Simulation summary

With GGA-PBE, we obtain for monoclinic Al$_{13}$Fe$_4$ a net moment of 0.00 μB/formula unit. With r2SCAN+U, we obtain for CoO [Pm$\bar{3}$n] a net magnetic moment of 0.00 μB per formula unit. With r2SCAN meta-GGA, we obtain for Pt$_2$Ta$_5$ [I4/mmm] a magnetic moment of 0.00 μB/formula unit. With PBEsol+SOC, we obtain for SmNaCs$_2$Cl$_6$ [Fm$\bar{3}$m] (remark: other calculations of this phase find no net moment) a total magnetic moment per formula unit of 4.96 μB. Calculations on GaFe$_2$La [Pmma] with r2SCAN meta-GGA yield a magnetic moment of 4.22 μB/formula unit. Calculations on Re$_2$CsN$_5$ [P321] with HSEsol yield a total magnetic moment of 0.00 μB/formula unit. Calculations on Rh$_3$CaSrO$_8$ [R3m] with GGA-PBEsol (remark: another spin order may be lower) yield a net moment per formula unit of 0.58 μB. Calculations on CaNi(SeO3)2 [P21/c] with r2SCAN+U yield a magnetic moment of 0.00 μB/formula unit. Calculations on RhPrBr [P$\bar{3}$m1] with r2SCAN meta-GGA (remark: 4f moments left out) yield a magnetic moment per formula unit of 0.00 μB. Calculations on CaSb$_2$Te$_4$ [R$\bar{3}$m] with r2SCAN+rVV10 yield a total magnetic moment of 0.00 μB/formula unit. Calculations on BaRu2Si2 [Fddd] with r2SCAN meta-GGA yield a total spin moment of 0.00 μB/formula unit. Calculations on Hf2Fe2Ir4CoNi3Ga4 [Fmm2] with GGA-PBEsol (remark: another spin order may be lower) yield a magnetic moment per formula unit of 5.73 μB. Calculations on CoK$_2$O$_3$ [C2/m] with r2SCAN+U yield a magnetic moment per formula unit of 0.00 μB. Calculations on K3Li3P2 [P3m1] with r2SCAN meta-GGA yield a total spin moment per formula unit of 0.00 μB. With r2SCAN+rVV10, we obtain for AuLi$_3$ [Fm$\bar{3}$m] a magnetic moment of 0.00 μB per formula unit. With r2SCAN meta-GGA, we obtain for RuOsNa$_2$F$_{12}$ [C2] (remark: doubtful: the cells may be in different spin or electronic states, so their differences needn't come from the stated change; another spin order may be lower) a net moment of 6.00 μB/formula unit.